First-principles data

Within the study of doping limits (r²SCAN, against HSE06's band edges), KNa2AuO2 (Pnnm) is found to have a p-type Fermi level limit above Ev of -0.15 eV.